Mn₂ScSi₂ [I4/mmm, #139]; r²SCAN (remark: doubtful); unit cell volume: 147.1 Å³; number of atoms in the cell: 10
ZnAl₅Y₄ [Amm2, #38]; PBEsol; volume of the unit cell: 431.5 Å³; number of formula units Z: 2
AgMg₃Al₄(HPO₄)₄(PO₄)₄·8H₂O [P1, #1]; r²SCAN; conventional cell volume (76 atoms): 766.1 Å³
erbium monosulfide [Fm-3m, #225]; PBE (remark: not the ground state); conventional cell volume (8 atoms): 172.8 Å³
ordered Ga₁.₇₅Al₀.₂₅O₃ [R-3, #148]; r2SCAN+rVV10; unit cell volume (hexagonal axes, 120 atoms): 1133 Å³
Al₃CuPtRh [Pmm2, #25]; r²SCAN; cell volume (6 atoms): 98.78 Å³
InGa2BP4 [R3m]; HSE06; unit cell volume (hexagonal axes): 465.6 Å³; number of atoms in the cell: 24
Ba3Ir2Zn7 [I4/mmm]; r2SCAN+rVV10; cell volume (Z = 2): 621.6 Å³; volume per atom: 25.90 Å³
BaLaAg5Al5 [Pmmm]; r²SCAN; volume of the conventional unit cell (Z = 1): 249.6 Å³
CsCl-type rubidium bromide; rSCAN; cell volume V: 69.91 Å³; number of formula units Z: 1
VTa₂O₆ [P4₂/mnm, #136]; r2SCAN+U; volume of the unit cell (18 atoms): 209.0 Å³
Cu6AuAl [P-6m2]; r²SCAN; unit cell volume: 101.0 Å³; number of atoms in the cell: 8; volume per atom: 12.62 Å³
GaInAu₂Pt₄ [P4/mmm, #123]; r²SCAN; unit cell volume (16 atoms): 259.6 Å³
Ti₂PbSrO₆ [R3, #146]; r²SCAN; cell volume V (hexagonal axes): 366.9 Å³; number of formula units Z: 3
SrAg4Sb2 [R-3m]; HSE06; volume of the unit cell (hexagonal axes): 499.4 Å³; number of formula units Z: 3; volume per atom: 23.78 Å³
Cd₅HgTe₆ [P31m, #157]; r2SCAN+rVV10; cell volume (Z = 1): 415.8 Å³
Rh₄BaSb₂O₁₂ [I4/m, #87]; r²SCAN; unit cell volume: 964.4 Å³; number of atoms in the cell: 76
Mg₃B₂N₄ [Ccce, #68]; HSE06; unit cell volume: 518.8 Å³; number of formula units Z: 4
Mg2CdZnO4 [I-42m]; HSE06; unit cell volume: 205.4 Å³; number of atoms in the cell: 16
PbAuNd [P6₃/mmc, #194]; PBEsol; volume of the unit cell (6 atoms): 148.6 Å³
calcium carbide-II; LDA; unit cell volume (12 atoms): 179.5 Å³; volume per atom: 14.96 Å³
AlGa₂Sb₃ [P3m1, #156]; PBEsol; cell volume: 173.0 Å³; number of formula units Z: 1; volume per atom: 28.83 Å³
PdPt₃Ge₂Si₂ [Pm, #6]; PBEsol; volume of the conventional unit cell (Z = 1): 123.8 Å³; volume per atom: 15.48 Å³
BiGaIn₃ [P2₁/m, #11]; r2SCAN+rVV10; unit cell volume (Z = 2): 265.5 Å³; volume per atom: 26.55 Å³